DFT results

When Ba7Mg2Au2 (Cmmm) is calculated with DFT-r2SCAN, the mean Ba Bader volume is 40.5 Å³, the mean Mg Bader volume is 64.9 Å³ and the mean Au Bader volume is 52.0 Å³.
We ran DFT-r2SCAN on Sc₃CoGa₃Sn₂ (P6̄2m, hexagonal) and found that its mean Sc Bader volume is 12.2 Å³, its mean Co Bader volume is 16.6 Å³, its mean Ga Bader volume is 18.5 Å³ and its mean Sn Bader volume is 31.1 Å³.
When BaPt₂Sb₂ (C2/m, monoclinic) is calculated with r²SCAN+rVV10, the mean Ba Bader volume is 26.3 Å³, the mean Pt Bader volume is 24.3 Å³ and the mean Sb Bader volume is 25.4 Å³.
We ran DFT-r2SCAN on SrCa₃(CO₃)₄ (R32, rhombohedral) and found that its mean Sr Bader volume is 17.8 Å³, its mean Ca Bader volume is 12.1 Å³, its mean C Bader volume is 3.3 Å³ and its mean O Bader volume is 16.1 Å³.
When NiGa₂O₄ (Imma, orthorhombic) is calculated with r²SCAN+U, the mean Ni Bader volume is 8.3 Å³, the mean Ga Bader volume is 7.8 Å³ and the mean O Bader volume is 11.7 Å³.
When BaTiSi3O9 (P-6c2) is calculated with DFT-r2SCAN, the mean Ba Bader volume is 26.1 Å³, the mean Ti Bader volume is 6.7 Å³, the mean Si Bader volume is 2.8 Å³ and the mean O Bader volume is 15.9 Å³.
When PdIn₆ (P4/mmm, tetragonal) is calculated with DFT-r2SCAN, the mean Pd Bader volume is 21.7 Å³ and the mean In Bader volume is 25.0 Å³.
When Sr₂RuPt₃Ge₄ (P4̄m2, tetragonal) is calculated with DFT-r2SCAN, the mean Sr Bader volume is 17.4 Å³, the mean Ru Bader volume is 19.9 Å³, the mean Pt Bader volume is 24.2 Å³ and the mean Ge Bader volume is 16.4 Å³.
We ran DFT-r2SCAN on In2Si2O7 (C2/m) and found that its mean In Bader volume is 12.1 Å³, its mean Si Bader volume is 2.7 Å³ and its mean O Bader volume is 14.6 Å³.
We ran DFT-r2SCAN on TiWIr₆ (P6̄m2, hexagonal) and found that its mean Ti Bader volume is 8.3 Å³, its mean W Bader volume is 11.9 Å³ and its mean Ir Bader volume is 15.8 Å³.
We ran DFT-r2SCAN on Ag₂NiTi₂Se₆ (P3̄1m, trigonal) and found that its mean Ag Bader volume is 19.0 Å³, its mean Ni Bader volume is 11.2 Å³, its mean Ti Bader volume is 9.8 Å³ and its mean Se Bader volume is 26.9 Å³.
When TlSr₃RhO₆ (R3̄c, rhombohedral) is calculated with DFT-r2SCAN, the mean Tl Bader volume is 18.0 Å³, the mean Sr Bader volume is 16.1 Å³, the mean Rh Bader volume is 11.2 Å³ and the mean O Bader volume is 13.3 Å³.